At the HSE06 level, rutile NiF2 (space group P42/mnm, tetragonal) shows a cell volume V of 67.44 Å³ and a number of formula units Z of 2.
At the SevenNet-0+D3(BJ) (machine-learned potential) level, BaCaSe2O6 (space group R-3, rhombohedral) shows a cell volume V (hexagonal axes) of 510.1 Å³, a number of formula units Z of 3 and a volume per atom of 17.00 Å³.